Calculated properties

| Compound | Space group | Theory | Partial DOS of La 5d states at E_F per eV and La atom | Partial DOS of La 4f states at E_F per eV and La atom | Partial DOS of Pd 4d states at E_F per eV and Pd atom | Partial DOS of Cu 3d states at E_F per eV and Cu atom |
|---|---|---|---|---|---|---|
| La-Pd-Cu compound La3Pd4Cu4 | Immm, No. 71 | r2SCAN meta-GGA | 0.69 | 0.064 | 0.14 | 0.078 |